DFT results

C6H5AgN2O2S (P21/c, No. 14) by r²SCAN+rVV10 => energy above the convex hull 277 meV/atom, E_coh per atom 4.85 eV atom⁻¹, density 2.66 g/cc
C14H30CoN2O16 (P-1, No. 2) by r²SCAN+U+rVV10 => cobalt site moment 2.65 μ_B
Ta2AuAl (I4/mmm, No. 139), (101) slab, top layer half a layer of Ta, then Au and, on the other side, top layer half a layer of Ta, then Al by r²SCAN => average surface energy 2.55 J m⁻², mean tensile surface stress averaged over in-plane directions 1.2 N/m
Co2FeSi (Fm-3m, No. 225) by r²SCAN (remark: metallic, and in good metals electrons carry most of the heat) => PBEsol Wiedemann-Franz electronic thermal conductivity κ_el at 300 K 100 W m-1 K-1, K/μ 1.83, v_l 7.18 km s⁻¹, transverse sound velocity 4.03 km s⁻¹, v_m 4.49 km s⁻¹, θ_D 601 K, minimum lattice contribution to the thermal conductivity 1.7 W m-1 K-1
Li2ZnSnTe4 (I-42m, No. 121) by r²SCAN+rVV10 => magnetization M 0.0 μB per atom
Ba2PtZn (Amm2, No. 38) by HSE => softest optical mode frequency at q = 0 (negative if unstable) 44.44 cm^-1
InS (R-3m, No. 166) by r²SCAN+rVV10 and r²SCAN => conduction-band Fröhlich electron–phonon coupling constant 0.370, electron polaron stabilization energy 14 meV, polaron mass for electrons 0.19 m0, hole–LO-phonon Fröhlich coupling α_h 0.735, E_b (hole polaron) 29 meV, polaron-renormalised hole mass 0.45 m0
LiHf3S6 (P-3m1, No. 164) by G0W0 from r²SCAN => τ_e at 2 eV (G₀W₀) 1.6 fs, G0W0 electron inelastic mean free path at 2 eV 0.9 nm, G0W0 electron inelastic mean free path at 5 eV 0.7 nm, hot-hole lifetime at 2 eV (G0W0) 10.1 fs, G0W0 hole inelastic mean free path at 2 eV 3.0 nm